compound; space group; theory; volume [Å³/atom]
ScInSe3; P21/m; rev-vdW-DF2; 27.6